Y₂PdGa in P4/mmm; r2SCAN; E_form: -0.79 eV per atom
Zn₂ZrO₄ in Pc; r2SCAN+rVV10; calculated band-gap energy: 1.78 eV
SrMg3SnN4 in Cm; r2SCAN (remark: without LO-TO splitting); maximum zone-center phonon frequency (no LO-TO splitting): 714 cm-1
Hf2TiMnAl3 in P6mm; PBEsol; density of states within about 0.4 eV of the Fermi energy: 0.764 states/eV per atom; DOS spin polarization near E_F: 17.01 %; largest local spin magnetic moment μ_spin: 1.583 μ_B